Simulation summary

We ran PBEsol+DMFT on rhombohedral Co3CuAl3 (space group R3m) and found that its γ is 68.229 mJ/(mol K²).

We ran PBEsol+DMFT on orthorhombic Sc3VN4 (space group Cmmm) and found that its γ is 25.440 mJ/(mol K²).

We ran PBEsol+DMFT on the tetragonal Ni2ZrGe2(100) surface (space group I4/mmm) (3.8 Å film) and found that its γ is 11.405 mJ/(mol K²).

We ran PBEsol+DMFT on the (100) surface of NiHfAs2 (space group P4/nmm) (7.6 Å film) and found that its γ is 7.416 mJ/(mol K²).